At the DFT-HSE06 level, PuCd3 in Pm-3m (remark: not the ground state; doubtful: the cells may be in different spin or electronic states, so their differences needn't come from the stated change) shows an atomic volume of 26.5 Å³/atom.